DFT results

Calculations on MoInS3 (P312) with rev-vdW-DF2 yield a unit cell volume of 1284 Å³ and a number of formula units Z of 12. Calculations on cubic LuH2 with LDA yield a unit cell volume of 118.4 Å³ and a number of formula units Z of 4. Calculations on C15 Os2Np with PBE yield a unit cell volume (24 atoms) of 427.9 Å³. With r2SCAN, we obtain for BiPt2O4 (I41/a) a unit cell volume of 356.7 Å³ and a number of formula units Z of 4. With BEEF-vdW, we obtain for Au2RhBa (R-3m) a unit cell volume (hexagonal axes, 12 atoms) of 314.4 Å³. Calculations on TiMnCo (Cmcm) with r2SCAN yield a unit cell volume of 325.2 Å³ and a number of formula units Z of 8. With r2SCAN, we obtain for Ge (P-3m1) a unit cell volume (16 atoms) of 363.0 Å³ and a volume per atom of 22.69 Å³. Calculations on Sc6Sb2Te3Se (C2/m) with r2SCAN yield a unit cell volume of 592.1 Å³ and a number of formula units Z of 2.